compound	symmetry	theory	result
Sr2Ag4Zn3Ga	P-4m2	r2SCAN	Ag 4d PDOS per atom integrated over occupied states 9.9; Ag 4d-band center vs. EF (occupied states) -5.18 eV; Zn 3d PDOS per atom integrated over occupied states 10; Zn 3d-band center vs. EF (occupied states) -7.51 eV; Ga 4s PDOS per atom integrated over occupied states 1.6; Ga 4s-band center vs. EF (occupied states) -6.12 eV
Y9In3C2 (yttrium indium carbide)	P-3m1, No. 164	r2SCAN	C 2p PDOS per atom integrated over occupied states 3.3; C 2p-band center vs. EF (occupied states) -2.67 eV
CsTbSiS4	P212121, No. 19	r²SCAN+rVV10	Cs 5p PDOS per atom integrated over occupied states 6.0; centroid of the occupied Cs 5p PDOS (E_VBM = 0) -7.33 eV; Tb 5d PDOS per atom integrated over occupied states 1.7; Si 3p PDOS per atom integrated over occupied states 2.2; S 3p PDOS per atom integrated over occupied states 4.8; centroid of the occupied S 3p PDOS (E_VBM = 0) -1.78 eV
Tl2Mn2O7 (thallium manganese oxide)	Fd-3m, No. 227	r²SCAN+U	O 2p PDOS per atom integrated over occupied states 4.9; centroid of the occupied O 2p PDOS (E_VBM = 0) -2.82 eV
Rb2SnI5	Cm	r²SCAN+rVV10	Rb 4p PDOS per atom integrated over occupied states 6.0; Rb 4p-band center vs. EF (occupied states) -11.18 eV; Sn 5s PDOS per atom integrated over occupied states 1.7; Sn 5s-band center vs. EF (occupied states) -6.56 eV; Sn 5p PDOS per atom integrated over occupied states 1.9; I 5p PDOS per atom integrated over occupied states 5.4
Nb-Ga-Sn compound Nb12GaSn3	Pmmm, No. 47	r2SCAN	Nb 4d PDOS per atom integrated over occupied states 4.3; Nb 4d-band center vs. EF (occupied states) -1.80 eV; Ga 4s PDOS per atom integrated over occupied states 1.0; Ga 4s-band center vs. EF (occupied states) -6.97 eV; Ga 4p PDOS per atom integrated over occupied states 2.3; Ga 4p-band center vs. EF (occupied states) -2.55 eV
Y3TaB7 (yttrium tantalum boride)	Cmcm, No. 63	r2SCAN	Y 4d PDOS per atom integrated over occupied states 2.0; Y 4d-band center vs. EF (occupied states) -2.68 eV; Ta 5d PDOS per atom integrated over occupied states 3.8; Ta 5d-band center vs. EF (occupied states) -3.06 eV; B 2p PDOS per atom integrated over occupied states 2.5; B 2p-band center vs. EF (occupied states) -3.33 eV
Na2LiZnBr5 (sodium lithium zinc bromide)	Cmc21, No. 36	r²SCAN+rVV10	Zn 3d PDOS per atom integrated over occupied states 10; centroid of the occupied Zn 3d PDOS (E_VBM = 0) -5.75 eV; Br 4p PDOS per atom integrated over occupied states 5.7; centroid of the occupied Br 4p PDOS (E_VBM = 0) -1.38 eV
Ti-Rh-Pd compound Ti4Rh2Pd3	C2/m, No. 12	r2SCAN	Ti 3d PDOS per atom integrated over occupied states 2.8; Ti 3d-band center vs. EF (occupied states) -2.21 eV; Rh 4d PDOS per atom integrated over occupied states 8.3; Rh 4d-band center vs. EF (occupied states) -3.06 eV; Pd 4d PDOS per atom integrated over occupied states 9.2; Pd 4d-band center vs. EF (occupied states) -3.79 eV
NaPa2UO8	F222	r2SCAN	Pa 6d PDOS per atom integrated over occupied states 1.5; centroid of the occupied Pa 6d PDOS (E_VBM = 0) -5.08 eV; Pa 5f PDOS per atom integrated over occupied states 1.5; centroid of the occupied Pa 5f PDOS (E_VBM = 0) -3.46 eV; U 6d PDOS per atom integrated over occupied states 1.5; centroid of the occupied U 6d PDOS (E_VBM = 0) -5.04 eV
Ag-Zn-Ga compound AgZnGa2	P4/mmm, No. 123	r2SCAN	Ga 4p PDOS per atom integrated over occupied states 2.4; Ga 4p-band center vs. EF (occupied states) -4.16 eV
CoAm2O4 (cobalt americium oxide)	P-1, No. 2	r²SCAN+U	O 2p PDOS per atom integrated over occupied states 4.9; O 2p-band center vs. EF (occupied states) -4.19 eV